Na2CrO4-type CoLiO4P by r²SCAN+U => cell volume V (Z = 4) 275.0 Å³, volume per atom 9.820 Å³
CSeY2 [R-3m] by r²SCAN => conventional cell volume (hexagonal axes) 242.5 Å³, number of atoms in the cell 12
IrBiTe [P213] by PET-MAD-S 1.6 (machine-learned potential) => cell volume V 284.5 Å³, number of atoms in the cell 12
Nb2CuCS2 [P3m1] by r²SCAN => volume of the conventional unit cell (Z = 1) 88.11 Å³
Pd2PtSn intermetallic [P4/mmm] by r²SCAN => unit-cell volume (4 atoms) 64.40 Å³, volume per atom 16.10 Å³
Mg2HgCd3S3Te3 [P31m] by LDA => cell volume V (Z = 1) 332.9 Å³
SrZrFe4 intermetallic [F-43m] by GGA-PBE => cell volume (Z = 4) 390.7 Å³
1T-HfSe2 [P-3m1] by PBE+D3(BJ) => unit-cell volume 72.66 Å³, number of atoms in the cell 3